Computed values

orthorhombic Ti2Bi3Sb in Fmm2, 121Sb Mössbauer spectrum | r2SCAN | antimony isomer shift referenced to InSb -0.62 mm/s | Sb quadrupole coupling constant 7.53 mm/s | zz component of the Sb electric-field-gradient tensor in its principal axis system -17.2 ×10²¹ V/m² | η of the EFG at Sb 0.70
La6IrSb2 in P-62m, 121Sb Mössbauer spectrum | r2SCAN+rVV10 | antimony isomer shift referenced to InSb 1.28 mm/s
monoclinic HgSn3SbAs in P2_1/m, 121Sb Mössbauer spectrum | r2SCAN+rVV10 | antimony isomer shift referenced to InSb -1.84 mm/s | Sb quadrupole coupling constant -2.64 mm/s | zz component of the Sb electric-field-gradient tensor in its principal axis system 6.03 ×10²¹ V/m² | η of the EFG at Sb 0.96
rhombohedral Rb4ZnSb2 in R-3m, 121Sb Mössbauer spectrum | r2SCAN+rVV10 | antimony isomer shift referenced to InSb 0.73 mm/s | Sb quadrupole coupling constant -4.68 mm/s | zz component of the Sb electric-field-gradient tensor in its principal axis system 10.7 ×10²¹ V/m² | η of the EFG at Sb 0.00
Au4InSnSb2 in I4/mmm, 121Sb Mössbauer spectrum | r2SCAN | antimony isomer shift referenced to InSb -1.74 mm/s | Sb quadrupole coupling constant -1.79 mm/s | zz component of the Sb electric-field-gradient tensor in its principal axis system 4.08 ×10²¹ V/m² | η of the EFG at Sb 0.00
K5SbO4F2 in Amm2, 121Sb Mössbauer spectrum | r2SCAN | antimony isomer shift referenced to InSb 6.16 mm/s | Sb quadrupole coupling constant 0.72 mm/s | zz component of the Sb electric-field-gradient tensor in its principal axis system -1.64 ×10²¹ V/m² | η of the EFG at Sb 0.02
hexagonal Ti5PtSb3 in P6_3/mcm, 121Sb Mössbauer spectrum | r2SCAN | antimony isomer shift referenced to InSb 1.74 mm/s | Sb quadrupole coupling constant -1.98 mm/s | zz component of the Sb electric-field-gradient tensor in its principal axis system 4.52 ×10²¹ V/m² | η of the EFG at Sb 0.32
monoclinic CuSbTe in C2/m, 121Sb Mössbauer spectrum | r2SCAN+rVV10 | antimony isomer shift referenced to InSb -2.80 mm/s | Sb quadrupole coupling constant 8.51 mm/s | zz component of the Sb electric-field-gradient tensor in its principal axis system 19.4 ×10²¹ V/m² | η of the EFG at Sb 0.97
tetragonal Ti4CrSb2 in I4/mcm, 121Sb Mössbauer spectrum | r2SCAN | antimony isomer shift referenced to InSb 1.01 mm/s | Sb quadrupole coupling constant -4.89 mm/s | zz component of the Sb electric-field-gradient tensor in its principal axis system 11.1 ×10²¹ V/m² | η of the EFG at Sb 0.22